Computed values

InBiSe3 (space group #160) by DFT-r2SCAN => cell volume V (hexagonal axes, 15 atoms) 424.9 Å³
Pt5Mo (space group #189) by EAM (force field) => cell volume V (6 atoms) 92.15 Å³
Nb4O5I8 (space group #5) by HSE06+D3 => cell volume V 879.6 Å³, number of atoms in the cell 34
PdRhV6 (space group #200) by DFT-HSE06 => cell volume V 106.4 Å³, number of atoms in the cell 8, volume per atom 13.30 Å³
Bi2SrBa3 (space group #71) by DFT-PBEsol => cell volume V 503.1 Å³, number of formula units Z 2
PZT 25/75 (space group #107) by r2SCANh => cell volume V 534.0 Å³, number of atoms in the cell 40, volume per atom 13.35 Å³
rock-salt sodium bromide (space group #225) by r2SCAN+SOC => cell volume V (Z = 4) 208.8 Å³, volume per atom 26.10 Å³
W3Rb (space group #225) by PET-OMAD-S (machine-learned potential) => cell volume V 283.9 Å³, number of atoms in the cell 16